Calculations on TaTi2Mo5 (I4/mmm) with DFT (PBEsol) yield a unit cell volume (Z = 2) of 248.5 Å³ and a volume per atom of 15.53 Å³. With r2SCAN+rVV10, we obtain for AgBr₈H₂Pu (#2) a conventional cell volume (Z = 1) of 336.0 Å³.